Task: estimate the Boltzmann equation in r2SCAN+U result for rhombohedral Mg1 Ni4 O8 (R-3m).
Answer: share of the lattice thermal conductivity that is tunnelling between modes at 300 K by the Boltzmann equation in r2SCAN+U 1.00 % and mean width of the phonons, as a share of their frequency, at 300 K by the Boltzmann equation in r2SCAN+U 0.60 %

Q: What does Boltzmann equation in r2SCAN+U give for Na4CuO3 (Cc)?
A: The share of the lattice thermal conductivity that is tunnelling between modes at 300 K by the Boltzmann equation in r2SCAN+U is 50.12 % and the mean width of the phonons, as a share of their frequency, at 300 K by the Boltzmann equation in r2SCAN+U is 7.25 %.